DFT results

MgMn$_2$SnO$_6$ (R3) by PBEsol+DMFT at 600 K -> share of the density of states projected onto magnetic ions at the poorer gap edge in dynamical mean-field theory (0 if there is no gap or a wide band sets it) 38 %
Li$_2$Mg$_3$VMo$_6$N$_{12}$ (P$\bar{3}$1m), double counting: fixed, bands: r2scan, kelvin: 600 by r2SCAN+DMFT at 600 K with a fixed double counting -> share of the density of states projected onto magnetic ions at the poorer gap edge in dynamical mean-field theory (0 if there is no gap or a wide band sets it) 0.00 %
Ni$_4$Pd$_3$Cu (P4/mmm), u: 3.0, double counting: fixed, bands: pbesol, kelvin: 600 by PBEsol+DMFT at 600 K with U = 3 eV and a fixed double counting -> share of the density of states projected onto magnetic ions at the poorer gap edge in dynamical mean-field theory (0 if there is no gap or a wide band sets it) 0.00 %
MgSc$_6$VN$_8$ (Fm$\bar{3}$m), double counting: following, bands: r2scan, kelvin: 600 by r2SCAN+DMFT at 600 K -> share of the density of states projected onto magnetic ions at the poorer gap edge in dynamical mean-field theory (0 if there is no gap or a wide band sets it) 0.00 %
Sc$_4$Fe$_7$Si (P$\bar{3}$m1), double counting: fixed, bands: pbesol, kelvin: 600 by PBEsol+DMFT at 600 K with a fixed double counting -> share of the density of states projected onto magnetic ions at the poorer gap edge in dynamical mean-field theory (0 if there is no gap or a wide band sets it) 0.00 %
Li$_6$Ni$_2$CuN$_3$ (P$\bar{3}$m1), double counting: fixed, bands: r2scan, kelvin: 600 by r2SCAN+DMFT at 600 K with a fixed double counting -> share of the density of states projected onto magnetic ions at the poorer gap edge in dynamical mean-field theory (0 if there is no gap or a wide band sets it) 0.00 %
intermetallic DyFe4Al8 (I4/mmm), double counting: fixed, kelvin: 600 by r2SCAN+DMFT at 600 K with a fixed double counting (remark: 4f levels left out) -> share of the density of states projected onto magnetic ions at the poorer gap edge in dynamical mean-field theory (0 if there is no gap or a wide band sets it) 0.00 %
Zr$_7$Mn$_2$Ru$_2$AlO$_2$ (Imm2), double counting: fixed, bands: pbesol, kelvin: 600 by PBEsol+DMFT at 600 K with a fixed double counting -> share of the density of states projected onto magnetic ions at the poorer gap edge in dynamical mean-field theory (0 if there is no gap or a wide band sets it) 0.00 %
Fe$_2$Rh (I4/mmm), double counting: fixed, bands: r2scan, kelvin: 600 by r2SCAN+DMFT at 600 K with a fixed double counting -> share of the density of states projected onto magnetic ions at the poorer gap edge in dynamical mean-field theory (0 if there is no gap or a wide band sets it) 0.00 %, average long-lived magnetic moment of the Fe atoms from DMFT 2.41 μ_B
ScFeC (P4$_2$/mmc), double counting: fixed, bands: r2scan, kelvin: 600 by r2SCAN+DMFT at 600 K with a fixed double counting -> share of the density of states projected onto magnetic ions at the poorer gap edge in dynamical mean-field theory (0 if there is no gap or a wide band sets it) 0.00 %
CoGa2O4 (P4122), double counting: following, bands: pbesol, kelvin: 600 by PBEsol+DMFT at 600 K -> share of the density of states projected onto magnetic ions at the poorer gap edge in dynamical mean-field theory (0 if there is no gap or a wide band sets it) 0.00 %
MnZnGa (P6$_3$/mmc), double counting: fixed, bands: pbesol, kelvin: 600 by PBEsol+DMFT at 600 K with a fixed double counting -> share of the density of states projected onto magnetic ions at the poorer gap edge in dynamical mean-field theory (0 if there is no gap or a wide band sets it) 0.00 %, average long-lived magnetic moment of the Mn atoms from DMFT 3.11 μ_B
nickel chromate (Cmcm) by r2SCAN+DMFT at 600 K -> share of the density of states projected onto magnetic ions at the poorer gap edge in dynamical mean-field theory (0 if there is no gap or a wide band sets it) 4 %
MnPd$_5$Pt$_3$ (P31m), double counting: fixed, bands: r2scan, kelvin: 600 by r2SCAN+DMFT at 600 K with a fixed double counting -> share of the density of states projected onto magnetic ions at the poorer gap edge in dynamical mean-field theory (0 if there is no gap or a wide band sets it) 0.00 %, average long-lived magnetic moment of the Mn atoms from DMFT 4.10 μ_B
Heusler Co$_2$FeSi, u: 6.2, double counting: fixed, bands: r2scan, kelvin: 600 by r2SCAN+DMFT at 600 K with U = 6.2 eV and a fixed double counting -> share of the density of states projected onto magnetic ions at the poorer gap edge in dynamical mean-field theory (0 if there is no gap or a wide band sets it) 0.00 %
ZrNbCo$_4$Sn$_2$ (P4/mmm), double counting: fixed, bands: r2scan, kelvin: 600 by r2SCAN+DMFT at 600 K with a fixed double counting -> share of the density of states projected onto magnetic ions at the poorer gap edge in dynamical mean-field theory (0 if there is no gap or a wide band sets it) 0.00 %
cobalt monoboride (Pnma), double counting: fixed, bands: r2scan, kelvin: 600 by r2SCAN+DMFT at 600 K with a fixed double counting -> share of the density of states projected onto magnetic ions at the poorer gap edge in dynamical mean-field theory (0 if there is no gap or a wide band sets it) 0.00 %
CoCu8 (P-3m1), double counting: fixed, bands: pbesol, kelvin: 600 by PBEsol+DMFT at 600 K with a fixed double counting -> share of the density of states projected onto magnetic ions at the poorer gap edge in dynamical mean-field theory (0 if there is no gap or a wide band sets it) 0.00 %
Mn$_2$CuAl (Fm$\bar{3}$m), double counting: fixed, kelvin: 600 by r2SCAN+DMFT at 600 K with a fixed double counting -> share of the density of states projected onto magnetic ions at the poorer gap edge in dynamical mean-field theory (0 if there is no gap or a wide band sets it) 0.00 %
ZrFeBi (F$\bar{4}$3m), double counting: fixed, bands: pbesol, kelvin: 600 by PBEsol+DMFT at 600 K with a fixed double counting -> share of the density of states projected onto magnetic ions at the poorer gap edge in dynamical mean-field theory (0 if there is no gap or a wide band sets it) 0.00 %
Mn$_7$Al$_{19}$ (P$\bar{3}$m1), double counting: fixed, bands: r2scan, kelvin: 600 by r2SCAN+DMFT at 600 K with a fixed double counting -> share of the density of states projected onto magnetic ions at the poorer gap edge in dynamical mean-field theory (0 if there is no gap or a wide band sets it) 0.00 %
V$_{11}$Mn$_8$Al$_5$ (C2/m), double counting: fixed, bands: r2scan, kelvin: 600 by r2SCAN+DMFT at 600 K with a fixed double counting -> share of the density of states projected onto magnetic ions at the poorer gap edge in dynamical mean-field theory (0 if there is no gap or a wide band sets it) 0.00 %
cobalt rhodite (Fd$\bar{3}$m) by r2SCAN+DMFT at 600 K -> share of the density of states projected onto magnetic ions at the poorer gap edge in dynamical mean-field theory (0 if there is no gap or a wide band sets it) 3 %
Sr3NiNb2O9 (P-3m1) by PBEsol+DMFT at 600 K -> share of the density of states projected onto magnetic ions at the poorer gap edge in dynamical mean-field theory (0 if there is no gap or a wide band sets it) 1 %
Hf$_4$NbC$_5$ (R$\bar{3}$m) by PBEsol+DMFT at 600 K with a fixed double counting -> share of the density of states projected onto magnetic ions at the poorer gap edge in dynamical mean-field theory (0 if there is no gap or a wide band sets it) 0.00 %
TaMnCo4 (F-43m) by r2SCAN+DMFT at 600 K with a fixed double counting -> share of the density of states projected onto magnetic ions at the poorer gap edge in dynamical mean-field theory (0 if there is no gap or a wide band sets it) 0.00 %
skutterudite-type NiSb$_3$ by PBEsol+DMFT at 600 K with a fixed double counting -> share of the density of states projected onto magnetic ions at the poorer gap edge in dynamical mean-field theory (0 if there is no gap or a wide band sets it) 0.00 %
CuFe$_3$O$_6$ (Ia$\bar{3}$), double counting: following, kelvin: 600 by PBEsol+DMFT at 600 K -> share of the density of states projected onto magnetic ions at the poorer gap edge in dynamical mean-field theory (0 if there is no gap or a wide band sets it) 0.00 %
MnHf(BO$_3$)$_2$ (R$\bar{3}$), double counting: following, bands: pbesol, kelvin: 600 by PBEsol+DMFT at 600 K -> share of the density of states projected onto magnetic ions at the poorer gap edge in dynamical mean-field theory (0 if there is no gap or a wide band sets it) 0.00 %
NiPd$_6$TlH$_2$ (P4/mmm), double counting: fixed, bands: r2scan, kelvin: 600 by r2SCAN+DMFT at 600 K with a fixed double counting -> share of the density of states projected onto magnetic ions at the poorer gap edge in dynamical mean-field theory (0 if there is no gap or a wide band sets it) 0.00 %
Fe$_7$Si (Pm$\bar{3}$), double counting: fixed, bands: pbesol, kelvin: 600 by PBEsol+DMFT at 600 K with a fixed double counting -> share of the density of states projected onto magnetic ions at the poorer gap edge in dynamical mean-field theory (0 if there is no gap or a wide band sets it) 0.00 %, average long-lived magnetic moment of the Fe atoms from DMFT 1.54 μ_B
Fe$_8$Si (R$\bar{3}$), double counting: fixed, bands: pbesol, kelvin: 600 by PBEsol+DMFT at 600 K with a fixed double counting -> share of the density of states projected onto magnetic ions at the poorer gap edge in dynamical mean-field theory (0 if there is no gap or a wide band sets it) 0.00 %, average long-lived magnetic moment of the Fe atoms from DMFT 1.73 μ_B